DFT results

formula	space group	method	result
CdBeTe2	Pmn21	r2SCAN+rVV10 and r2SCAN	Froehlich coupling parameter of the electron polaron 0.547; electron polaron binding energy Ep 15 meV; polaron mass for electrons 0.42 m₀; Fröhlich polaron coupling constant for holes 0.738; binding energy of the hole polaron 20 meV; average LO phonon energy 27 meV
hexagonal Y(OH)3	P63/m	DFT (r2SCAN)	Froehlich coupling parameter of the electron polaron 2.86; electron polaron binding energy Ep 193 meV; polaron mass for electrons 1.1 m₀; Fröhlich polaron coupling constant for holes 4.17; binding energy of the hole polaron 284 meV; average LO phonon energy 65 meV
Ba₂InAlO₅	Imma	DFT (r2SCAN)	Froehlich coupling parameter of the electron polaron 1.81; electron polaron binding energy Ep 98 meV; polaron mass for electrons 0.44 m₀; average LO phonon energy 53 meV
NbPtGa	F-43m	DFT (r2SCAN)	Froehlich coupling parameter of the electron polaron 0.088; electron polaron binding energy Ep 2.6 meV; polaron mass for electrons 0.16 m₀; Fröhlich polaron coupling constant for holes 0.143; binding energy of the hole polaron 4.3 meV
sodium strontium orthoborate	P2₁/c	DFT (r2SCAN)	Froehlich coupling parameter of the electron polaron 3.14; electron polaron binding energy Ep 170 meV; polaron mass for electrons 1.1 m₀; average LO phonon energy 51 meV
KB5O6(OH)4·2H2O	Aea2	r2SCAN+rVV10 and r2SCAN	Froehlich coupling parameter of the electron polaron 3.09; electron polaron binding energy Ep 196 meV; polaron mass for electrons 1.1 m₀; Fröhlich polaron coupling constant for holes 11.0; average LO phonon energy 61 meV
La₄Cu₄O₄SeS₃	P4mm	DFT (r2SCAN)	Froehlich coupling parameter of the electron polaron 1.59; electron polaron binding energy Ep 65 meV; polaron mass for electrons 0.87 m₀; Fröhlich polaron coupling constant for holes 2.04; binding energy of the hole polaron 84 meV; effective mass of the hole polaron 1.6 m₀
NbRhGe	F-43m	DFT (r2SCAN)	Froehlich coupling parameter of the electron polaron 0.145; electron polaron binding energy Ep 5.2 meV; polaron mass for electrons 0.24 m₀; Fröhlich polaron coupling constant for holes 0.197; binding energy of the hole polaron 7.1 meV; effective mass of the hole polaron 0.45 m₀
AgZn2AlS4	I-42m	DFT (r2SCAN)	Froehlich coupling parameter of the electron polaron 0.549; electron polaron binding energy Ep 23 meV; polaron mass for electrons 0.24 m₀; Fröhlich polaron coupling constant for holes 1.27; binding energy of the hole polaron 54 meV; average LO phonon energy 42 meV
silver aluminum telluride	Pmn2₁	r2SCAN+rVV10 and r2SCAN	Froehlich coupling parameter of the electron polaron 0.165; electron polaron binding energy Ep 4.8 meV; polaron mass for electrons 0.13 m₀; Fröhlich polaron coupling constant for holes 0.349; binding energy of the hole polaron 10 meV; effective mass of the hole polaron 0.50 m₀
CuMgVO₄	Cmcm	DFT (r2SCAN)	Froehlich coupling parameter of the electron polaron 5.05; electron polaron binding energy Ep 271 meV; Fröhlich polaron coupling constant for holes 4.20; binding energy of the hole polaron 216 meV; average LO phonon energy 49 meV
Ba₂SrAl₂As₄	C2/m	r2SCAN+rVV10 and r2SCAN	Froehlich coupling parameter of the electron polaron 0.848; electron polaron binding energy Ep 19 meV; polaron mass for electrons 0.37 m₀; Fröhlich polaron coupling constant for holes 1.09; binding energy of the hole polaron 25 meV; effective mass of the hole polaron 0.74 m₀
ZrPtGe	F-43m	DFT (r2SCAN)	Froehlich coupling parameter of the electron polaron 0.285; electron polaron binding energy Ep 7.5 meV; polaron mass for electrons 1.2 m₀; Fröhlich polaron coupling constant for holes 0.235; binding energy of the hole polaron 6.2 meV; effective mass of the hole polaron 0.76 m₀
potassium ditellurite	P2₁/c	DFT (r2SCAN)	Froehlich coupling parameter of the electron polaron 4.78; electron polaron binding energy Ep 212 meV; Fröhlich polaron coupling constant for holes 6.09; average LO phonon energy 42 meV
calcium plumbate	Pbam	DFT (r2SCAN)	Froehlich coupling parameter of the electron polaron 1.56; electron polaron binding energy Ep 96 meV; polaron mass for electrons 0.54 m₀; Fröhlich polaron coupling constant for holes 3.72; binding energy of the hole polaron 241 meV; effective mass of the hole polaron 6.6 m₀
Pb9TiO11	P4	r2SCAN+rVV10 and r2SCAN	Froehlich coupling parameter of the electron polaron 1.27; electron polaron binding energy Ep 67 meV; polaron mass for electrons 0.61 m₀; Fröhlich polaron coupling constant for holes 2.50; binding energy of the hole polaron 134 meV; effective mass of the hole polaron 3.0 m₀
Ca3HfSi2O9	P21/c	DFT (r2SCAN)	Froehlich coupling parameter of the electron polaron 2.87; electron polaron binding energy Ep 189 meV; polaron mass for electrons 1.2 m₀; average LO phonon energy 63 meV
Sr₂SiO₃Cl₂	I4/m	DFT (r2SCAN)	Froehlich coupling parameter of the electron polaron 3.18; electron polaron binding energy Ep 128 meV; polaron mass for electrons 0.93 m₀; average LO phonon energy 39 meV
Sc₄In₂O₉	P-3c1	DFT (r2SCAN)	Froehlich coupling parameter of the electron polaron 1.60; electron polaron binding energy Ep 132 meV; polaron mass for electrons 0.70 m₀; average LO phonon energy 81 meV
Ga₃AlO₆	R-3	DFT (r2SCAN)	Froehlich coupling parameter of the electron polaron 1.32; electron polaron binding energy Ep 114 meV; polaron mass for electrons 0.38 m₀; average LO phonon energy 85 meV
Mg4NF5	C2/m	DFT (r2SCAN)	Froehlich coupling parameter of the electron polaron 3.93; electron polaron binding energy Ep 207 meV; polaron mass for electrons 1.2 m₀; average LO phonon energy 50 meV
Sr₃CaHf₄O₁₂	Pm	DFT (r2SCAN)	Froehlich coupling parameter of the electron polaron 2.62; electron polaron binding energy Ep 191 meV; polaron mass for electrons 1.3 m₀; average LO phonon energy 71 meV
Ca₄Ti₄GeSi₃O₂₀	P1	DFT (r2SCAN)	Froehlich coupling parameter of the electron polaron 4.43; electron polaron binding energy Ep 354 meV; Fröhlich polaron coupling constant for holes 6.88; average LO phonon energy 75 meV
SrY₂Se₄	Pnma	r2SCAN+rVV10 and r2SCAN	Froehlich coupling parameter of the electron polaron 1.72; electron polaron binding energy Ep 45 meV; polaron mass for electrons 0.73 m₀; Fröhlich polaron coupling constant for holes 2.16; binding energy of the hole polaron 59 meV; average LO phonon energy 26 meV